[r2SCAN] Ag3SeS2 [I-4m2]: cell volume V (Z = 2) = 282.1 Å³, volume per atom = 23.51 Å³
[LDA] B2 ZnAu [Pm-3m]: cell volume V (2 atoms) = 29.81 Å³
[r2SCAN+rVV10] vanadium(III) oxybromide (VOBr) [#59]: cell volume V (6 atoms) = 107.3 Å³
[PBEsol] strontium scandium sulfide (SrSc2S4) [#63]: cell volume V = 588.2 Å³, number of formula units Z = 4, volume per atom = 21.01 Å³
[PBEsol] TaNi4Al5 [P4/mmm]: cell volume V (Z = 1) = 126.2 Å³, volume per atom = 12.62 Å³
[PET-MAD-S 1.6 (machine-learned potential)] Ga2AlAs2Sb [#8]: cell volume V = 297.1 Å³, number of formula units Z = 2
[r2SCAN+U] CrVOF3 [#1]: cell volume V (Z = 1) = 71.46 Å³, volume per atom = 11.91 Å³
[r2SCAN] Hf-Zr-Pb compound HfZr3Pb8 [#8]: cell volume V = 607.9 Å³, number of formula units Z = 2, volume per atom = 25.33 Å³
[PET-OMat-S (machine-learned potential)] In3AlPSb3 [#160]: cell volume V (hexagonal axes) = 614.0 Å³, number of formula units Z = 3
[r2SCAN] Li3Ba4SiP2 [#6]: cell volume V = 640.4 Å³, number of formula units Z = 2, volume per atom = 32.02 Å³
[r2SCAN+rVV10] AlSiTe [#166]: cell volume V (hexagonal axes) = 488.2 Å³, number of formula units Z = 6
[r2SCAN] Y-Ir-Zn compound Y5Ir4Zn [#123]: cell volume V (Z = 1) = 204.5 Å³, volume per atom = 20.45 Å³
[PBEsol] Ca-Ga-Sn compound Ca2GaSn [#38]: cell volume V (8 atoms) = 220.9 Å³
[PET-OMat-S (machine-learned potential)] Ag5RhCo6Al4 [Fmm2]: cell volume V = 894.1 Å³, number of atoms in the cell = 64, volume per atom = 13.97 Å³
[r2SCAN] La4Se3SCl4 [#6]: cell volume V = 301.2 Å³, number of formula units Z = 1, volume per atom = 25.10 Å³
[PBEsol+D3(BJ)] indium aluminum phosphide (InAl4P5) [#8]: cell volume V = 416.3 Å³, number of formula units Z = 2
[r2SCAN] tetragonal Nd2MoO6 [#142]: cell volume V (Z = 8) = 1027 Å³
[SG4] Pb3Hg5S7Se [#156]: cell volume V (16 atoms) = 462.4 Å³
[r2SCANh] Ti9SiO20 [#82]: cell volume V = 660.6 Å³, number of atoms in the cell = 60, volume per atom = 11.01 Å³
[MACE-MPA-0 (machine-learned potential)] Al2AsPO8 [#82]: cell volume V = 811.0 Å³, number of atoms in the cell = 48, volume per atom = 16.90 Å³
[SevenNet-l3i5 (machine-learned potential)] lead titanium tin oxide (Pb2TiSnO6) [#107]: cell volume V = 269.3 Å³, number of formula units Z = 2
[PBEsol] magnesium zinc selenide (MgZnSe2) [#156]: cell volume V (12 atoms) = 291.2 Å³
[rev-vdW-DF2] Y2Se3Br [#71]: cell volume V = 668.4 Å³, number of formula units Z = 4, volume per atom = 27.85 Å³
[r2SCAN] MoH2 [P63mc]: cell volume V = 41.58 Å³, number of formula units Z = 2
[r2SCAN] strontium indium tin oxide (Sr2InSnO6) [#14]: cell volume V = 275.8 Å³, number of atoms in the cell = 20
[HSE06] CsZn2(BO3)F2 [R32]: cell volume V (hexagonal axes) = 496.5 Å³, number of atoms in the cell = 27, volume per atom = 18.39 Å³
[optPBE-vdW] rubidium lanthanum chloride (Rb3LaCl6) [#148]: cell volume V (hexagonal axes) = 1133 Å³, number of formula units Z = 3
[r2SCAN] strontium thallium nitride (Sr3TlN) [#221]: cell volume V = 146.6 Å³, number of formula units Z = 1
[r2SCAN+D4] Lu2Hg9Ge4F24 [#2]: cell volume V (Z = 1) = 618.9 Å³, volume per atom = 15.87 Å³
[r2SCAN] WTe3O12 [#2]: cell volume V (16 atoms) = 188.6 Å³, volume per atom = 11.79 Å³
[PET-OMat-S (machine-learned potential)] molybdenum titanium vanadium oxide (Mo2TiVO8) [#65] (remark: not the ground state; doubtful: it relaxed to a cell whose proportions differ from the given one's by over 8%): cell volume V = 269.5 Å³, number of formula units Z = 2
[rVV10] Sn2TiSe4S2 [#12]: cell volume V (Z = 2) = 443.4 Å³